Computed values

[r2SCAN+U] NiCaGe2O6 [P2_1/c]: unit cell volume = 465.6 Å³, number of formula units Z = 4
[MACE-MPA-0 (machine-learned potential)] AlGa2Sb3 [P6_3mc]: unit cell volume (Z = 2) = 357.5 Å³, volume per atom = 29.79 Å³
[DFT-PBE] hexagonal germanium(IV) oxide: unit cell volume (9 atoms) = 129.3 Å³
[HSE06+D3] C10H6Cl2N4 [P-1]: unit cell volume = 522.6 Å³, number of formula units Z = 2
[DFT (r2SCAN)] Li4P [R-3m]: unit cell volume (hexagonal axes, Z = 3) = 210.3 Å³, volume per atom = 14.02 Å³
[DFT (r2SCAN)] Y7IrPd40Sn8 [I4/mmm]: unit cell volume = 1994 Å³, number of atoms in the cell = 112
[DFT-PBEsol] In2Sc3Mg [P4/mmm]: unit cell volume (Z = 1) = 130.6 Å³
[MACE-MPA-0 (machine-learned potential)] AuAsP2O7 [C2]: unit cell volume = 301.5 Å³, number of formula units Z = 2
[PET-OMat-S (machine-learned potential)] GaAgPdBa [R3m]: unit cell volume (hexagonal axes) = 310.4 Å³, number of formula units Z = 3
[TPSS] zinc blende aluminium arsenide [F-43m]: unit cell volume (8 atoms) = 186.0 Å³, volume per atom = 23.24 Å³
[DFT (LDA)] Mg4Zn2GeO8 [I4/mmm]: unit cell volume = 296.0 Å³, number of atoms in the cell = 30
[DFT-PBEsol] Ca3Sr3Ge10 [C2]: unit cell volume = 748.8 Å³, number of formula units Z = 2
[PET-OMAD-S (machine-learned potential)] TiSi2O6 [C2]: unit cell volume (18 atoms) = 267.6 Å³, volume per atom = 14.87 Å³
[DFT (r2SCAN)] BiAgK [P-6m2]: unit cell volume = 87.66 Å³, number of formula units Z = 1, volume per atom = 29.22 Å³
[DFT (r2SCAN)] NbBiRa2O6 [R-3]: unit cell volume (hexagonal axes, 30 atoms) = 489.6 Å³
[DFT-PBE] GeHfO4 [P2_1]: unit cell volume = 262.9 Å³, number of atoms in the cell = 12